When a sheet of GeP (two layers, parallel, P over Ge) is calculated with MACE-MPA-0+D3(BJ) (machine-learned potential), the interlayer binding energy E_b of the two sheets is 0.449 J/m².